Computed values

Cu$_{6}$PbWSe$_{8}$ [F$\bar{4}$3m] was studied in PET-OMAD-S (machine-learned potential), where its unit cell volume equals 1424 Å³, its number of atoms in the cell equals 64 and its volume per atom equals 22.25 Å³. NaCaIrH6 [F-43m] was studied in r2SCAN, where its unit-cell volume (36 atoms) equals 368.3 Å³. MgCdIn$_{2}$ [F$\bar{4}$3m] was studied in r²SCAN+rVV10, where its cell volume equals 377.3 Å³ and its number of formula units Z equals 4. Within PET-OMat-S (machine-learned potential), GaGeSbTe$_{4}$ [I$\bar{4}$m2] is found to have a unit cell volume (Z = 2) of 419.8 Å³ and a volume per atom of 29.98 Å³. Within r2SCAN, Sr$_{2}$AgO$_{2}$Cl [R$\bar{3}$m] is found to have a cell volume (hexagonal axes, Z = 3) of 400.7 Å³. Within r²SCANh, Zn$_{13}$InAsS$_{13}$ [R3] is found to have a unit cell volume (hexagonal axes, 84 atoms) of 1700 Å³ and a volume per atom of 20.24 Å³. Within r2SCAN, Zr$_{2}$TaSn [Cmcm] is found to have a unit cell volume (Z = 4) of 336.1 Å³. In$_{3}$AlPSb$_{3}$ [Pmm2] was studied in PBE, where its unit cell volume equals 257.5 Å³ and its number of formula units Z equals 1. Hf$_{2}$CuPdAl$_{2}$ [C2/m] was studied in HSE06, where its unit cell volume (12 atoms) equals 197.2 Å³ and its volume per atom equals 16.43 Å³. TaMo$_{2}$AlB$_{8}$ [P6/mmm] was studied in AM05, where its unit-cell volume (12 atoms) equals 104.5 Å³ and its volume per atom equals 8.704 Å³. CaScZn$_{4}$ [Pmmm] was studied in r2SCAN, where its cell volume (Z = 1) equals 112.6 Å³ and its volume per atom equals 18.76 Å³. CoNi$_{3}$Ga [R$\bar{3}$m] was studied in r2SCAN, where its cell volume V (hexagonal axes, Z = 6) equals 333.0 Å³.